Calculated properties

Ir6TaZr in P4/mmm, no. 123 was studied in r2SCAN meta-GGA, where its Drude plasma energy ħΩ_p equals 5.14 eV, its Fermi velocity vF (rms) equals 5.81 ×10⁵ m/s, its ρ0λ product equals 11.7 ×10⁻¹⁶ Ω m², its min. plasma freq. equals 5.01 eV, its largest principal plasma frequency equals 5.20 eV and its ρλ product along the best axis equals 11.6 ×10⁻¹⁶ Ω m².
Na4Si2Te5 in P-1 was studied in r²SCAN+rVV10, where its calculated Eg equals 2.02 eV.
Zn on Sb's site in Ba2ZnSb2 in Ibam was studied in r²SCAN+rVV10 with HSE06 band edges, where its number of singly occupied orbitals in the +2 charge state equals 1, its number of singly occupied orbitals in the 0 charge state equals 1 and its number of singly occupied orbitals in the -1 charge state equals 0.00.
Within EAM (force field), Co3NiPd2Pt2 in I-4m2, no. 119 is found to have a single-crystal elastic constant C44 of 96.12 GPa, a Hill-averaged Poisson ratio of 0.368, an aggregate compressional wave velocity VP of 4.719 km/s, a speed of sound (shear waves, polycrystal) of 2.156 km/s and a θD from elastic constants of 308.3 K.